[GW (G₀W₀@HSE06)] CuAuSe4 in #11: quasiparticle weight at valence top = 0.75, quasiparticle weight at conduction bottom = 0.77
[r²SCAN] La3Ni3Sb4 in #220: bulk modulus = 77 GPa
[r2SCAN+U+rVV10] Cs2LiMnCl6 in C2/m: mean Bader basin volume (Cs) = 36.1 Å³, mean Bader basin volume (Li) = 3.4 Å³, mean Bader basin volume (Mn) = 9.4 Å³, mean Bader basin volume (Cl) = 30.0 Å³
[r2SCAN+rVV10 with HSE06 band edges] orthorhombic lanthanum yttrium oxide (100)/tetragonal AlInP2(001) [zincblende (100)] heterojunction: valence offset (film less substrate) = -2.39 eV, conduction offset (film less substrate) = 1.78 eV
[r²SCAN] CoPbSi in #216: width of the hyperbolic range of photon energy = 0.00 eV, chroma C* = 12, lightness L* = 80, redness a* = 2, yellowness b* = 12, least plasma energy over polarisations = 5.27 eV
[v2-sregTM] Mg2In9Ga in #123: density of states within about 0.4 eV of the Fermi level = 0.420 states/eV per atom
[r2SCAN+rVV10 and r2SCAN] Zn2GeTe4 in I-42m: electron Frohlich coupling = 0.326, electron polaron binding = 7.2 meV, electron polaron mass = 0.47 m_e, hole Frohlich coupling = 0.428, hole polaron binding = 9.4 meV, mean longitudinal polar phonon = 22 meV
[EAM (force field)] Ti5Ni4Pt in #123 (remark: doubtful: it relaxed to a cell whose proportions differ from the given one's by over 8%; without LO-TO splitting): top optical phonon = 268 cm⁻¹
[r²SCAN] Zr3AlO in #63: phonon energy below which half of the resistivity at 77 K lies = 17 meV
[r²SCAN] Ba2Au6InSi in R-3m: interband ε2 (3 eV) = 7.7, interband ε2 (5 eV) = 4.8
[r2SCAN+rVV10] Ge3Se4 in #6: energy of formation = -0.24 eV per atom
[r²SCAN] CePd5Ge3 in #62: magnetisation = 0.079 T, spin polarisation at Fermi level = 10 %
[r²SCAN] CeRhAsN in P4/nmm: mean Bader basin volume (Ce) = 17.8 Å³, mean Bader basin volume (Rh) = 17.8 Å³, mean Bader basin volume (As) = 20.1 Å³, mean Bader basin volume (N) = 12.9 Å³
[r²SCAN] SrIrSn3 in #107: electrons per atom (filled shells, Ir 5d) = 8.3, band centre from the Fermi level (filled shells, Ir 5d) = -2.64 eV, electrons per atom (filled shells, Sn 5s) = 1.5, band centre from the Fermi level (filled shells, Sn 5s) = -7.31 eV, electrons per atom (filled shells, Sn 5p) = 2.8, band centre from the Fermi level (filled shells, Sn 5p) = -2.97 eV
[r2SCAN+U] ZnCoTeO6 in #163: mean electron mass = 6.40 electron masses
[r2SCAN with HSE06 band edges] LaZnPO in #129, vacancy on the P sublattice, in the growth limit that most favours this defect (remark: further charges may be stable): formation energy with Fermi level at valence band top (charge +3) = 0.56 eV, formation energy with Fermi level at valence band top (charge +2) = 0.22 eV, formation energy with Fermi level at valence band top (charge +1) = -0.07 eV, formation energy with Fermi level at valence band top (charge 0) = 1.36 eV
[r2SCAN with spin–orbit coupling] Cu6TaNbS8 in #115, n-type conduction: highest power factor over relaxation time (300 K) = 12 ×10¹⁰ W/(m K² s), highest power factor over relaxation time (600 K) = 24 ×10¹⁰ W/(m K² s), highest power factor over relaxation time (900 K) = 27 ×10¹⁰ W/(m K² s)
[r2SCAN+rVV10] Cs2Au6Br in P-3, (11-26) surface: work function = 3.26 eV
[r²SCAN] VRh3Al2 in #123: elastic constant (C11) = 384 GPa, elastic constant (C12) = 75.9 GPa, elastic constant (C13) = 177 GPa, elastic constant (C33) = 304 GPa, elastic constant (C44) = 133 GPa, elastic constant (C66) = 107 GPa
[HSE12] Ag3Ga in #221 (remark: without LO-TO splitting): top optical phonon = 156 cm⁻¹
[r2SCAN+U+rVV10] FrTiBr3 in #12: sizes of spin moments (with spin-orbit coupling, Ti) = 1.62 μB
[r²SCAN] Ca2Pt4GeSi3 in #115: electrons per atom (filled shells, Si 3p) = 3.0, band centre from the Fermi level (filled shells, Si 3p) = -4.10 eV
[r2SCAN with HSE06 band edges] laurite (ruthenium(IV) sulfide), vacancy on the Ru sublattice: relaxation energy (hole capture at charge -1) = 0.07 eV, emission width at 300 K (hole capture at charge -1) = 0.14 eV
[r²SCAN] MgNiIrAl in #216: permittivity at 633 nm (ε1) = -8.0, permittivity at 633 nm (ε2) = 15
[HSEsol] Pb7NiAl16Se16S16 in #3: energy of formation = -0.96 eV per atom
[r2SCAN+rVV10] tetragonal bismuth oxychloride (001)/monoclinic Bi2In4S9(001) interface, fit 2: work of separation = 0.310 J/m², shortest distance across = 2.98 Å, interface dipole = -0.289 eV
[r²SCAN] Ra2Pb3O8 in #12: field gradient Vzz (Ra) = -30.3 ×10²¹ V/m², field gradient's asymmetry (Ra) = 0.60
[r²SCAN] KEuW2O8 in #15: distance to the next valence band of its spin = 0.00 eV
[HSE] BaCr2S4 in Pmmn: electronic permittivity = 6.24, refractive index = 2.50, birefringence = 0.363, reflectance below the gap = 0.184, electronic polarisability = 24.2 Å³ per formula unit
[r²SCAN] CrRh9Ir2 in #123: states at the Fermi level per eV per atom of its element (Cr 3d) = 0.88, states at the Fermi level per eV per atom of its element (Rh 4d) = 0.97, states at the Fermi level per eV per atom of its element (Ir 5d) = 1.11
[PET-OMat-S (machine-learned potential)] Pb2Sn2Se2STe in Cm, +3% biaxial strain in the (001) plane: lowest optical phonon at the zone centre (negative if imaginary) = -32.18 cm⁻¹
[r²SCAN] InAlF6 in #148: elastic constant (C11) = 69.9 GPa, elastic constant (C12) = -21.0 GPa, elastic constant (C13) = 28.4 GPa, elastic constant (C33) = 109 GPa, elastic constant (C44) = 61.5 GPa, elastic constant (C14) = -28.4 GPa